DFT results

GGA-PBEsol gives SrCaTe4 in P4/nbm a lowest optical-branch frequency at the BZ center (negative for an imaginary mode) of 24.81 cm-1. MACE-MPA-0 (machine-learned potential) gives InMg<sub>2</sub>Ru in P6<sub>3</sub>/mmc a lowest optical-branch frequency at the BZ center (negative for an imaginary mode) of 59.20 cm-1. GGA-PBEsol predicts that KSeO2F in P21/m (+1.6% uniaxial strain along [100], other dimensions held) has a lowest optical-branch frequency at the BZ center (negative for an imaginary mode) of 46.02 cm-1. r²SCAN gives bixbyite diindium trioxide (+3% biaxial strain parallel to (111), zero out-of-plane strain) a lowest optical-branch frequency at the BZ center (negative for an imaginary mode) of 99.04 cm-1, an average high-frequency dielectric constant of 4.546 and a long-wavelength index of refraction (isotropic average) of 2.132. In the lab, unstrained In2O3 (Ia-3) shows an electronic permittivity of 4.08 (single crystal). In the lab, unstrained In2O3 (cubic, Ia-3) shows a refractive index of 2.093 (at 589 nm). GGA-PBEsol gives Be<sub>2</sub>N<sub>3</sub>P in Cmc2<sub>1</sub> (+0.75% strain applied along the [001] axis) a lowest optical-branch frequency at the BZ center (negative for an imaginary mode) of 314.5 cm-1, an average high-frequency dielectric constant of 4.687 and a long-wavelength index of refraction (isotropic average) of 2.165. GGA-PBEsol gives ordered Sc<sub>0.6</sub>Ga<sub>0.2</sub>Al<sub>0.2</sub>N in I4mm (with the lattice vectors of Sc<sub>3</sub>InAlN<sub>5</sub>) a lowest optical-branch frequency at the BZ center (negative for an imaginary mode) of -83.36 cm-1. r2SCAN+D3(BJ) predicts that C18H12N6NiS4 in P-1 (at 1 GPa) has a lowest optical-branch frequency at the BZ center (negative for an imaginary mode) of 52.11 cm-1. r²SCAN predicts that Ta<sub>5</sub>V in P4/mmm (+3% uniaxial deformation along [110], cell otherwise fixed) has a lowest optical-branch frequency at the BZ center (negative for an imaginary mode) of 51.68 cm-1. PET-MAD-S 1.6 (machine-learned potential) predicts that Pt<sub>5</sub>Ta in Cmmm (pressure: 4 GPa) has a lowest optical-branch frequency at the BZ center (negative for an imaginary mode) of 91.33 cm-1. r2SCAN+D3(BJ) predicts that MoS<sub>4</sub>V in P2/m has a lowest optical-branch frequency at the BZ center (negative for an imaginary mode) of 90.21 cm-1. HSE predicts that SnSe2 in Pa-3 has a lowest optical-branch frequency at the BZ center (negative for an imaginary mode) of -56.38 cm-1. DFT-LDA gives AlCaMgZn in F-43m a lowest optical-branch frequency at the BZ center (negative for an imaginary mode) of 119.3 cm-1. HSE gives Co2PdPt5 in I4/mmm (+2.4% uniaxial strain along [001]) a lowest optical-branch frequency at the BZ center (negative for an imaginary mode) of 64.74 cm-1. r²SCAN predicts that ordered CdS<sub>0.2</sub>Te<sub>0.8</sub> in R3m (-0.8% strain applied along the [1-100] axis) has a lowest optical-branch frequency at the BZ center (negative for an imaginary mode) of 21.01 cm-1. r²SCAN gives Mg4SnS5 in Immm a lowest optical-branch frequency at the BZ center (negative for an imaginary mode) of 73.71 cm-1. GGA-PBEsol gives In<sub>3</sub>N<sub>7</sub>Sc<sub>4</sub> in Immm a lowest optical-branch frequency at the BZ center (negative for an imaginary mode) of 85.55 cm-1, an average high-frequency dielectric constant of 9.367, a lattice thermal conductivity (κ<sub>xx</sub> + κ<sub>yy</sub> + κ<sub>zz</sub>)/3 at 300 K of 10.49 W/m·K, an isotopically pure lattice thermal conductivity κ<sub>pure</sub> at 300 K, averaged over x, y and z of 10.49 W/m·K and a long-wavelength index of refraction (isotropic average) of 3.061.